Simulation summary

## beta-Sn (space group I41/amd), -2% biaxial strain in the (110) plane
GFN1-xTB (tight binding) results
lowest optical phonon frequency at Γ (imaginary shown as negative): -54.40 cm⁻¹

## In2PdNi (space group P4/mmm)
HSEsol results
lowest optical phonon frequency at Γ (imaginary shown as negative): 58.78 cm⁻¹

## SrCu2Te2 (space group I4/mmm), -1.2% uniaxial strain along [100]
PBEsol results
lowest optical phonon frequency at Γ (imaginary shown as negative): 39.58 cm⁻¹

## InVO4 (space group F-43m)
HSE06 results
lowest optical phonon frequency at Γ (imaginary shown as negative): -47.30 cm⁻¹

## Sr2CoVO6 (space group Fm-3m)
PET-MAD-S 1.6 (machine-learned potential) results
lowest optical phonon frequency at Γ (imaginary shown as negative): 84.92 cm⁻¹

## AuGeP (space group R3m)
r2SCAN results
lowest optical phonon frequency at Γ (imaginary shown as negative): 86.84 cm⁻¹

## BaSeWO6 (space group P3)
r2SCAN results
lowest optical phonon frequency at Γ (imaginary shown as negative): 65.52 cm⁻¹
average high-frequency dielectric constant: 3.469
static refractive index n(0) averaged over directions: 1.863
optical anisotropy Δn (n_e − n_o): -0.282

## černýite (Cu2CdSnS4), uniaxial strain ε = +2.4% along [001]
BEEF-vdW results
lowest optical phonon frequency at Γ (imaginary shown as negative): 58.19 cm⁻¹

## IrGe (space group P6_3/mmc)
PBEsol results
lowest optical phonon frequency at Γ (imaginary shown as negative): 78.85 cm⁻¹

## SrAu2ZnSn (space group I-4m2)
PBEsol results
lowest optical phonon frequency at Γ (imaginary shown as negative): 45.41 cm⁻¹
phonon-limited in-plane resistivity ρ_ab at room temperature: 24.18 uOhm cm
c-axis resistivity due to electron-phonon scattering at room temperature: 36.88 uOhm cm
total EPC strength λ: 0.657
conduction-electron mean free path at room temperature: 5.126 nm

## SrLa3Zn2 (space group P4/mmm)
PET-OMAD-S (machine-learned potential) results
lowest optical phonon frequency at Γ (imaginary shown as negative): 49.54 cm⁻¹

## TaNb3Ni2 (space group Amm2), -2.4% biaxial strain in the (100) plane, other dimensions held
PBEsol results
lowest optical phonon frequency at Γ (imaginary shown as negative): 124.7 cm⁻¹

## CH2As4 (space group Pm)
rev-vdW-DF2 results
lowest optical phonon frequency at Γ (imaginary shown as negative): -44.06 cm⁻¹

## Ga2TeS (space group P63mc), at 3 GPa
r2SCAN+D3(BJ) results
lowest optical phonon frequency at Γ (imaginary shown as negative): 26.78 cm⁻¹

## GeHgS2 (space group P-3m1)
PET-OMAD-S (machine-learned potential) results
lowest optical phonon frequency at Γ (imaginary shown as negative): 14.97 cm⁻¹

## SrCaI4 (space group P2/m), under biaxial strain of +2% in the (100) plane, other dimensions fixed
r2SCAN+D3(BJ) results
lowest optical phonon frequency at Γ (imaginary shown as negative): 35.11 cm⁻¹

## Mg3La3Zn2Al (space group P-62m)
PBEsol results
lowest optical phonon frequency at Γ (imaginary shown as negative): 69.28 cm⁻¹
phonon-limited in-plane resistivity ρ_ab at room temperature: 171.9 uOhm cm
c-axis resistivity due to electron-phonon scattering at room temperature: 84.74 uOhm cm
total EPC strength λ: 0.672
conduction-electron mean free path at room temperature: 2.644 nm

## TiCo3Al2 (space group P4/mmm)
r2SCAN results
remark: doubtful
lowest optical phonon frequency at Γ (imaginary shown as negative): 151.7 cm⁻¹

## SiGeO4 (space group Cc)
r2SCAN results
lowest optical phonon frequency at Γ (imaginary shown as negative): 30.03 cm⁻¹
average high-frequency dielectric constant: 2.347
static refractive index n(0) averaged over directions: 1.532

## Sc2Pb (space group P6_3/mmc)
r2SCAN results
lowest optical phonon frequency at Γ (imaginary shown as negative): 61.13 cm⁻¹

## InSnSb (space group P63mc)
PET-MAD-S 1.6 (machine-learned potential) results
lowest optical phonon frequency at Γ (imaginary shown as negative): 43.06 cm⁻¹

## H-type La2Si2O7 (space group P-1), -0.75% uniaxial strain along [010]
PBEsol results
lowest optical phonon frequency at Γ (imaginary shown as negative): 48.99 cm⁻¹
average high-frequency dielectric constant: 3.771
static refractive index n(0) averaged over directions: 1.942
experiment: unstrained La2Si2O7 (phase not stated): refractive index 1.762 (at 589 nm, greatest principal value)

## CaAu2AgZn2 (space group P-3m1), under biaxial strain of -3% in the (0001) plane, other dimensions fixed
PBEsol results
lowest optical phonon frequency at Γ (imaginary shown as negative): 65.31 cm⁻¹

## ScZrTaO6 (space group P4_2nm)
PBEsol results
lowest optical phonon frequency at Γ (imaginary shown as negative): 62.34 cm⁻¹
average high-frequency dielectric constant: 5.263
static refractive index n(0) averaged over directions: 2.294
optical anisotropy Δn (n_e − n_o): 0.130